When LiHg2TlSe2S2 (C2) is calculated with DFT (PBEsol), the lowest ω_opt(Γ) (< 0 if imaginary) is 28.85 1/cm. When Al₂GaAs₃ (No. 71) is calculated with GFN1-xTB (tight binding), the lowest ω_opt(Γ) (< 0 if imaginary) is 90.00 1/cm.